First-principles data

Calculations on CsNb3O8 in Cmcm with r2SCAN+rVV10 yield a magnetic moment of 0.00 μB per formula unit.

Calculations on BaVCoP2 in I-4m2 with LDA yield a net moment per formula unit of 0.35 μB.

Calculations on LaTi3Bi4 in Fmmm with PBE yield a magnetic moment of 0.00 μB per formula unit.

With PBEsol, we obtain for FeIr3Ni2 in Cmmm (remark: another spin order may be lower) a total spin moment per formula unit of 2.60 μB.

Calculations on InAlO2 in I-42d with HSE06 yield a magnetic moment per formula unit of 0.00 μB.

Calculations on TlU(AsO4)2 in P-3m1 with r2SCAN+U yield a magnetic moment of 1.00 μB/formula unit.

Calculations on LiNiAsO4 in Imma with r2SCAN+U yield a magnetic moment of 0.00 μB per formula unit.

Calculations on Ge2As2Te in Cc with r2SCAN+D4 yield a net magnetic moment of 0.00 μB per formula unit.

Calculations on silicon diselenide (SiSe2) in P21/c with rev-vdW-DF2 yield a total spin moment of 0.00 μB/formula unit.

With r²SCAN, we obtain for Mg3Si4(BF4)6F16 in P-3 a net magnetic moment of 0.00 μB per formula unit.

Calculations on Zn2TcO4 in P4122 with r²SCAN yield a M_tot per f.u. of 0.00 μB.

With r²SCAN, we obtain for NbSi2N4 in P63/mmc a magnetic moment of 0.00 μB per formula unit.

With PBEsol, we obtain for Ba2SrFe2PbO9 in P-3m1 (remark: another spin order may be lower) a net magnetic moment of 7.41 μB/formula unit.

With HSE06, we obtain for Cu3POSe3 in Cm a total spin moment of 0.00 μB per formula unit.

With r2SCAN+rVV10, we obtain for AgNbS2 in P-6m2 a magnetic moment of 0.00 μB/formula unit.

Calculations on MnSnCl6 in R3 with rev-vdW-DF2 (remark: another spin order may be lower) yield a total spin moment of 5.00 μB/formula unit.

Calculations on VSnS3Se in P3m1 with r²SCAN (remark: another spin order may be lower) yield a magnetic moment of 1.06 μB/formula unit.

With r²SCAN, we obtain for beta-tellurium dioxide a total magnetic moment of 0.00 μB/formula unit.

With PBEsol, we obtain for SrFe2TiO6 in R32 (remark: not the ground state) a net magnetic moment of 6.23 μB per formula unit.

With r²SCAN, we obtain for Y16Zr15GeO56 in R-3m a magnetic moment per formula unit of 0.00 μB.

With HSE06, we obtain for VPt3 in P63/mmc (remark: other calculations of this phase find no net moment) a total spin moment of 1.08 μB/formula unit.

With mBEEF, we obtain for Hf2MnN in Cmcm (remark: another spin order may be lower) a net moment per formula unit of 3.69 μB.

With r2SCAN+rVV10, we obtain for Sc3SbTe2 in Cmcm a magnetic moment of 0.00 μB/formula unit.

Calculations on Ba2WO5 in Pnma with r2SCANh yield a M_tot per f.u. of 0.00 μB.